First-principles data

MgZr3Co2 (P4/mmm) by EAM (force field) → unit cell volume (6 atoms) 108.6 Å³, volume per atom 18.11 Å³
rhombohedral lanthanum iron oxide by DFT-PBE → unit cell volume (hexagonal axes, Z = 6) 368.5 Å³, volume per atom 12.28 Å³
Hf$_3$TaO (Pm$\bar{3}$m) by WC → unit cell volume 85.80 Å³, number of formula units Z 1
TaNbO$_4$I$_2$ (Pm) by DFT-r2SCAN → unit cell volume (8 atoms) 158.5 Å³
aluminum orthotantalate (Cmc2$_1$) by SevenNet-l3i5 (machine-learned potential) → unit cell volume 293.5 Å³, number of atoms in the cell 24
Ag$_3$CuAu$_8$ (C222) by DFT-r2SCAN → cell volume V 471.7 Å³, number of formula units Z 2
Ti$_2$VMoTe$_5$ (P$\bar{1}$) by r2SCAN+rVV10 → conventional cell volume (Z = 4) 883.4 Å³, volume per atom 24.54 Å³
Li$_4$AgCl$_5$ (Immm) by PET-OMat-S (machine-learned potential) → cell volume (Z = 2) 366.9 Å³
SrPdNiGa$_5$ (Imm2) by DFT-r2SCAN → cell volume V (Z = 2) 287.8 Å³, volume per atom 17.99 Å³
HgIn$_2$Te$_4$ (I$\bar{4}$2m) by DFT-r2SCAN → unit cell volume 504.3 Å³, number of atoms in the cell 14
Cs2NaAsCl6 (Fm-3m) by DFT-PBEsol → cell volume 1132 Å³, number of atoms in the cell 40, volume per atom 28.31 Å³
LaRhCuZn (R3m) by DFT-PBEsol → unit cell volume (hexagonal axes, 12 atoms) 227.2 Å³